rhombohedral Li2Ni4Al3Sn (R3m, no. 160) by r²SCAN -> volume of the conventional unit cell (hexagonal axes) 378.6 Å³, number of atoms in the cell 30
monoclinic Li3Fe5O9 (P21, no. 4) by r²SCAN -> volume of the conventional unit cell 404.3 Å³, number of formula units Z 2
tetragonal Y5C (I4/m, no. 87) by r²SCAN -> volume of the conventional unit cell 347.6 Å³, number of formula units Z 2
triclinic MgGaAlSeS2Te (P1, no. 1) by r²SCAN -> volume of the conventional unit cell 179.0 Å³, number of atoms in the cell 7
Ga6P5As (Pmm2) by MACE-MPA-0 (machine-learned potential) -> volume of the conventional unit cell 255.7 Å³, number of formula units Z 1
rhombohedral CaHgO2 (R-3m, no. 166) by PBEsol -> volume of the conventional unit cell (hexagonal axes, Z = 3) 205.9 Å³
orthorhombic Ag4IBr3 (Pmn21, no. 31) by r2SCAN+rVV10 -> volume of the conventional unit cell 492.3 Å³, number of formula units Z 2
monoclinic KTi3O6 (P21/m, no. 11) by SevenNet-0 (machine-learned potential) -> volume of the conventional unit cell (Z = 2) 248.2 Å³, volume per atom 12.41 Å³
trigonal Na4BaSrO4 (P-3m1, no. 164) by r²SCAN -> volume of the conventional unit cell 159.0 Å³, number of formula units Z 1
WTiRuNi (Pmmm) by PBEsol -> volume of the conventional unit cell (4 atoms) 54.53 Å³, volume per atom 13.63 Å³
Ti2S (P-3m1) by LDA -> volume of the conventional unit cell (Z = 1) 45.75 Å³
cubic WCo2Al (Fm-3m, no. 225) by EAM (force field) -> volume of the conventional unit cell 219.0 Å³, number of atoms in the cell 16
trigonal Ga2TeSe (P3m1, no. 156) by PBE+D3(BJ) -> volume of the conventional unit cell 217.1 Å³, number of formula units Z 2
hexagonal CaSb (P63/mmc, no. 194) by r2SCAN+SOC -> volume of the conventional unit cell 130.4 Å³, number of atoms in the cell 4
rhombohedral FrSbF6 (R-3, no. 148) by r²SCAN -> volume of the conventional unit cell (hexagonal axes) 456.5 Å³, number of formula units Z 3
GaAlNP (P3m1) by PET-OMAD-S (machine-learned potential) -> volume of the conventional unit cell 61.77 Å³, number of formula units Z 1
PbSn3O8 (Cmmm) by r2SCAN+rVV10 -> volume of the conventional unit cell (Z = 2) 298.9 Å³, volume per atom 12.46 Å³
orthorhombic Mg14GeTe16 (Cmm2, no. 35) by r2SCAN+rVV10 -> volume of the conventional unit cell (Z = 2) 2083 Å³, volume per atom 33.59 Å³
trigonal Rb2NaRhBr6 (P-3m1, no. 164) by PBEsol -> volume of the conventional unit cell (Z = 1) 325.3 Å³
Ag2IrO4 (C2/m) by r²SCAN -> volume of the conventional unit cell 178.1 Å³, number of formula units Z 2, volume per atom 12.72 Å³
monoclinic SrCaCu4O6 (P21/m, no. 11) by PBEsol -> volume of the conventional unit cell 311.4 Å³, number of formula units Z 2
hübnerite (MnWO4) by r²SCAN -> volume of the conventional unit cell 136.8 Å³, number of formula units Z 2
hexagonal Hf2CoAl3 (P63/mmc, no. 194) by PBEsol -> volume of the conventional unit cell 189.5 Å³, number of formula units Z 2
orthorhombic KBrO4 (Pnma, no. 62) by HSE06 -> volume of the conventional unit cell 418.6 Å³, number of formula units Z 4
orthorhombic KNb3O8 (Cmcm, no. 63) by B3LYP -> volume of the conventional unit cell (48 atoms) 747.8 Å³, volume per atom 15.58 Å³
Ti4Fe (I4/m) by r²SCAN -> volume of the conventional unit cell (10 atoms) 153.3 Å³, volume per atom 15.33 Å³
monoclinic SrH4O2Br2 (C2/m, no. 12) by MS0 -> volume of the conventional unit cell (Z = 2) 383.5 Å³, volume per atom 21.31 Å³
orthorhombic In4Te3 (Pnnm, no. 58) by r²SCAN -> volume of the conventional unit cell (28 atoms) 929.3 Å³
rhombohedral ZnAl2TiN4 (R3m, no. 160) by HSE06 -> volume of the conventional unit cell (hexagonal axes) 251.0 Å³, number of formula units Z 3, volume per atom 10.46 Å³
tetragonal MoCuAl2 (P4/mmm, no. 123) by rSCAN -> volume of the conventional unit cell 55.60 Å³, number of formula units Z 1
tetragonal InAl2N3 (I-4m2, no. 119) by r²SCAN -> volume of the conventional unit cell (Z = 2) 143.5 Å³, volume per atom 11.96 Å³
cubic Pt6MgAl (Fm-3m, no. 225) by optB86b-vdW -> volume of the conventional unit cell 480.7 Å³, number of formula units Z 4